{"formula": "InGaN₂", "sg": "P4̄m2", "xc": "r2SCAN meta-GGA", "cell volume V [Å³]": 53.68, "number of formula units Z": 1, "volume per atom [Å³]": 13.42}